Task: estimate the r²SCAN result for the (010) face of monoclinic MnCu2Zn6 (C2/m, no. 12) (7.6 Å film) (remark: not the ground state; doubtful).
Answer: density of states within about 0.2 eV of the Fermi energy 0.383 states/eV per atom and spin polarization around the Fermi energy -28.91 %

Task: estimate the PBEsol result for cubic AuSnSb (P213, no. 198) (+1% biaxial strain in the (001) plane).
Answer: density of states within about 0.4 eV of the Fermi energy 0.426 states/eV per atom, strain energy 2.281 meV/atom and average in-plane stress (σxx + σyy)/2 (tensile > 0) 1.448 GPa

Task: estimate the PBEsol result for orthorhombic Co5Ni (Amm2, no. 38).
Answer: ħω_p (majority spin) 4.9 eV, majority-spin DOS at EF 0.16 per eV per atom, majority-spin electron–phonon coupling constant λ 0.065, transport EPC parameter in the majority spin channel 0.064, minority-spin plasma energy 3.2 eV and minority-spin density of states at the Fermi level 0.78 per eV per atom

Task: estimate the r²SCAN result for monoclinic YNi3CuAl (P2/m, no. 10).
Answer: reflectivity for light of wavelength 450 nm 54 %, reflectivity for light of wavelength 550 nm 60 %, reflectivity for light of wavelength 633 nm 62 % and reflectivity for light of wavelength 650 nm 63 %

Task: estimate the r2SCAN+rVV10 result for tetragonal Cs2TcCl5F (I4mm, no. 107).
Answer: DOS effective mass md* of the conduction band 15 m_e, effective density of states in the conduction band at 300 K 1.5e+21 per cm³, ΔE to next CB (same spin) 0.09 eV, mh* 6.1 m_e, valence band DOS mass 6.1 m_e and Nv at 300 K 3.8e+20 per cm³

Task: estimate the r2SCAN+rVV10 result for the Pm-3m RuAl(110)/Pna21 BeSiN2(010) interface.
Answer: shortest interatomic distance across the interface 1.94 Å and potential step due to the interface dipole 0.0225 eV

Task: estimate the LDA result for the neutral aluminum self-interstitial (Al_i) in hexagonal CaAlAsO (P63mc, no. 186) (32-atom cell) (remark: doubtful).
Answer: net spin magnetisation per cell 0.418 μB and largest local magnetic moment (spin contribution) 0.092 μB

Task: estimate the r²SCAN result for M'-YTaO4 (P2/c, no. 13).
Answer: rms vibrational amplitude of O in the a direction at 298 K 0.075 Å, r.m.s. amplitude of vibration of oxygen parallel to the b axis at 298 K 0.077 Å and r.m.s. amplitude of thermal vibration of O along the c-axis at T = 298 K 0.078 Å